Simulation summary

## strontium stannate (space group Cmcm), interstitial oxygen
r2SCAN with HSE06 band edges results
remark: further charges may be stable
transition level ε(+/0) measured from the VBM: 1.26 eV
donor ionization energy (+/0): 2.87 eV
transition level ε(0/2-) measured from the VBM: 3.81 eV
transition level ε(0/2-) measured down from the CBM: 0.32 eV

## Sc3Zr3In2 (space group Pmmm)
r2SCAN meta-GGA results
V_zz(In): 1.52 ×10²¹ V/m²
In quadrupolar asymmetry parameter η_Q: 0.52
absolute value of the nuclear quadrupole coupling constant of indium: 28.4 MHz
maximum indium nuclear quadrupole resonance (NQR) frequency: 4.63 MHz

## CaGa2O4 (space group Pna21), Li on Ca's site, site 4a at 0.18 0.49 0.05
r2SCAN with HSE06 band edges results
free-to-bound emission linewidth at 300 K (electron capture in charge state 0): 0.75 eV

## RbSb2 (space group C2/m), Sn on Sb's site, site 4i at 0.1 0 0.61, in the growth that favours it most
r2SCAN+rVV10 with HSE06 band edges results
defect formation energy of the 0 charge state for E_F at the valence band edge: 0.45 eV
defect formation energy of the -1 charge state for E_F at the valence band edge: 0.56 eV

## Ta2FeAl3 (space group P63/mmc)
r2SCAN meta-GGA results
remark: metallic, and in good metals electrons carry most of the heat
Pugh's ratio B/G: 1.39
longitudinal sound velocity: 6.02 km s⁻¹
shear wave velocity: 3.65 km s⁻¹
average sound velocity: 4.03 km s⁻¹
Debye temperature T_D: 488 K
minimum lattice thermal conductivity: 1.2 W/(m K)

## silver diphosphide (space group P21/c), hole transport
HSE06 with spin–orbit coupling results
Seebeck coefficient at 600 K and a carrier concentration of 1e+18 cm⁻³: 514 uV/K
Seebeck coefficient at 600 K and a carrier concentration of 1e+19 cm⁻³: 320 uV/K
Seebeck coefficient at 600 K and a carrier concentration of 1e+20 cm⁻³: 163 uV/K
Seebeck coefficient at 600 K and a carrier concentration of 1e+21 cm⁻³: 76 uV/K

## Ba5Ga2As6 (space group Pbam)
r2SCAN+rVV10 results
barium 5d density of states at the Fermi energy per eV per barium atom: 0.027
gallium 4s density of states at the Fermi energy per eV per gallium atom: 0.019
gallium 4p density of states at the Fermi energy per eV per gallium atom: 0.010
arsenic 4s density of states at the Fermi energy per eV per arsenic atom: 0.004
arsenic 4p density of states at the Fermi energy per eV per arsenic atom: 0.064

## InTa(PO4)2(SO4) (space group Cc), fluorine-on-oxygen substitution, Wyckoff site 4a, x = 0.49, y = 0.4, z = 0.68
r2SCAN with HSE06 band edges results
remark: further charges may be stable
zero-phonon energy for hole capture at a centre of charge 0: 3.64 eV
lattice relaxation energy for hole capture by the 0 charge state: 1.08 eV
avg. phonon energy (h⁺ capture at q = 0): 109 meV
ΔE_b (classical, nonradiative hole capture, q = 0): 1.51 eV
vertical emission energy for radiative hole capture by the 0 state: 2.56 eV
300 K emission peak width (FWHM) for capture of a VBM hole by the 0 charge state: 0.82 eV